## hexagonal diamond Sn (P63/mmc)
DFT (PBE) results
unit cell volume: 146.9 Å³
number of atoms in the cell: 4
volume per atom: 36.72 Å³

## orthorhombic ZnSiO3 (Amm2, orthorhombic)
DFT (PBEsol) results
unit cell volume: 130.0 Å³
number of formula units Z: 2

## LaZrNO2 (I212121)
SevenNet-l3i5 (machine-learned potential) results
unit cell volume: 290.5 Å³
number of formula units Z: 4

## rhombohedral Ag2MgSnCl6 (R3, rhombohedral)
r2SCAN+SOC results
unit cell volume (hexagonal axes, Z = 3): 739.2 Å³
volume per atom: 24.64 Å³

## trigonal Ge3SSe2 (P-3m1, trigonal)
DFT (PBE) results
unit cell volume (Z = 1): 130.3 Å³

## zircon TbVO4
DFT (r2SCAN) results
unit cell volume: 322.3 Å³
number of formula units Z: 4

## orthorhombic Ti2AlGe3 (Pmmn, orthorhombic)
DFT (r2SCAN) results
unit cell volume: 191.2 Å³
number of formula units Z: 2

## orthorhombic Hg4SeTe2S (Aem2, orthorhombic)
Stillinger-Weber (force field) results
unit cell volume: 957.3 Å³
number of formula units Z: 4
volume per atom: 29.91 Å³

## monoclinic TlIn3S5 (P21/m, monoclinic)
DFT (r2SCAN) results
unit cell volume: 442.3 Å³
number of formula units Z: 2

## cubic SrYTl2 (Fm-3m, cubic)
DFT (PBEsol) results
unit cell volume (Z = 4): 463.0 Å³
volume per atom: 28.94 Å³

## layered LiCoO2 (R-3m)
r2SCANh results
unit cell volume (hexagonal axes): 94.44 Å³
number of formula units Z: 3

## orthorhombic K2CuAs (Cmcm, orthorhombic)
DFT (PBE) results
unit cell volume (Z = 4): 461.2 Å³
volume per atom: 28.82 Å³